Calculated properties

According to r2SCAN, AgCu8 [I4/mmm] has a volume of 12 Å3/atom.